Task: estimate the hybrid DFT (HSE06) result for Cs3(H2S)3(SeH)2Br (Cm).
Answer: theoretical least direct gap 4.24 eV, theoretical band gap with spin-orbit coupling 4.13 eV, density 2.51 g/cm³ and energy above competing phases 14 meV/atom